First-principles data

When AlCr12Rh7O48 (space group R3) (gap: HSE06, wavelength: 589, thickness: 30) is calculated with r2SCAN+U with independent particles and HSE06's gap, at long wavelengths, the n(0) (IPA) is 2.59 and the zero-frequency birefringence at the independent-particle level is 0.004. We ran r2SCAN+rVV10 with independent particles and HSE06's gap, at long wavelengths on Cd<sub>3</sub>TeS<sub>2</sub> (space group #43) (gap: HSE06, wavelength: 589, thickness: 500) and found that its n(0) (IPA) is 2.46 and its zero-frequency birefringence at the independent-particle level is 0.006. We ran r2SCAN with independent particles and HSE06's gap, at long wavelengths on Si<sub>3</sub>F<sub>10</sub> (space group #6) (gap: HSE06, wavelength: 589, thickness: 500) and found that its n(0) (IPA) is 1.33 and its zero-frequency birefringence at the independent-particle level is 0.116.